Task: estimate the DFT (PBEsol) result for Ge2Sn2STe3 [P4mm].
Answer: conventional cell volume (8 atoms) 216.0 Å³

Task: estimate the r2SCAN+D4 result for Si₂Te [Cmcm].
Answer: unit cell volume (Z = 4) 312.5 Å³ and volume per atom 26.04 Å³

Task: estimate the r2SCAN meta-GGA result for LiAgTe [F4̄3m].
Answer: unit cell volume (12 atoms) 275.6 Å³

Q: What does r2SCAN meta-GGA give for Na₂Ga₂SeTe₃ [C2]?
A: The volume of the conventional unit cell is 508.7 Å³, the number of atoms in the cell is 16 and the volume per atom is 31.79 Å³.

Q: What does PET-OMat-S (machine-learned potential) give for Ta₂Ag [P3̄m1]?
A: The cell volume is 54.57 Å³ and the number of atoms in the cell is 3.

Q: What does DFT (PBEsol) give for Ba₃Pb₃P₄S₁₆ [C2/m]?
A: The volume of the conventional unit cell (Z = 2) is 1244 Å³.

Q: What does DFT-LDA give for Ca₂NCl [P3̄m1]?
A: The cell volume V is 71.61 Å³ and the number of atoms in the cell is 4.

Task: estimate the r2SCAN meta-GGA result for PtTl₂ [I4/mcm].
Answer: unit-cell volume (36 atoms) 865.8 Å³ and volume per atom 24.05 Å³